Computed values

an a-Si0.6Al0.4O0.4N0.93 gate dielectric on 4H-SiC was studied in r2SCAN (remark: a learned potential made the glass), where its mass density of the insulator equals 2.749 g cm⁻³ and its optical permittivity of the dielectric equals 3.464.

an a-NdO1.09N0.27 gate dielectric on GaN was studied in r2SCAN (remark: a learned potential made the glass), where its mass density of the insulator equals 6.409 g cm⁻³ and its optical permittivity of the dielectric equals 4.670.

an a-Hf0.9Sc0.1O1.67N0.19 gate dielectric on GaN was studied in r2SCAN (remark: a learned potential made the glass), where its mass density of the insulator equals 8.614 g cm⁻³ and its optical permittivity of the dielectric equals 4.383.

an a-Al0.5B0.5O0.91N0.39 gate dielectric on GaN was studied in r2SCAN (remark: a learned potential made the glass), where its mass density of the insulator equals 2.321 g cm⁻³ and its optical permittivity of the dielectric equals 2.659.